Computed values

[r²SCAN+SOC] CrO (space group P42/mmc) (remark: not the ground state): net moment = 3.39 μB per formula unit
[r²SCAN+rVV10] Y2Sc2C3 (space group I213): magnetic moment = 0.00 μB/formula unit
[revTPSS] Ga2Al3 (space group R-3m, rhombohedral): magnetic moment = 0.00 μB/formula unit
[PBEsol+SOC] Pu2SeS (space group P4/mmm, tetragonal) (remark: another spin order may be lower): total spin moment per formula unit = 9.96 μB
[r²SCAN+rVV10] SrPd2Bi2 (space group P21/m, monoclinic): magnetic moment per formula unit = 0.00 μB
[r2SCAN meta-GGA] Cs2BeP2 (space group Cmc21, orthorhombic): total spin moment = 0.00 μB/formula unit
[r²SCAN+rVV10] BaLa7Bi8 (space group Pmmm): magnetic moment = 0.00 μB per formula unit
[r2SCAN meta-GGA] Na3TmHg2Pb2 (space group R3m, rhombohedral) (remark: 4f moments left out): total spin moment = 0.00 μB/formula unit
[GGA-PBE] Ta2Ir (space group I4/mcm, tetragonal): total magnetic moment per formula unit = 0.00 μB
[r2SCAN meta-GGA] cubic Laves phase LuCo2 (space group Fd-3m): total spin moment = 2.20 μB/formula unit
[r2SCAN meta-GGA] Ba2LaLuAl2O8 (space group P21, monoclinic): total spin moment = 0.00 μB per formula unit
[vdW-DF3-opt2] FeGe(OH)6 (space group P1, triclinic): magnetic moment = 4.00 μB/formula unit